Computed values

PbSSrTe (space group R3m) | r2SCAN | volume of the unit cell (hexagonal axes) 380.4 Å³ | number of atoms in the cell 12
ordered NbW0.5Mo0.5 (space group P4/mmm) | PBEsol | volume of the unit cell (4 atoms) 65.53 Å³ | volume per atom 16.38 Å³
PdTe2 (space group P-3m1) | r2SCAN | volume of the unit cell (Z = 1) 75.18 Å³ | volume per atom 25.06 Å³
HfTi4C2N3 (space group R3m) | GFN1-xTB (tight binding) | volume of the unit cell (hexagonal axes) 293.0 Å³ | number of formula units Z 3
Ba2Ga3MnPt4 (space group P-4m2) | r2SCAN | volume of the unit cell 211.3 Å³ | number of atoms in the cell 10
AgGa4P3Se2 (space group P2) | r2SCAN+rVV10 | volume of the unit cell 1737 Å³ | number of formula units Z 8
Cl8Na2SnTi (space group P2/m) | r2SCAN+rVV10 | volume of the unit cell 303.7 Å³ | number of formula units Z 1 | volume per atom 25.31 Å³
Ag4BaSr3 (space group Pm) | r2SCAN | volume of the unit cell 261.9 Å³ | number of formula units Z 1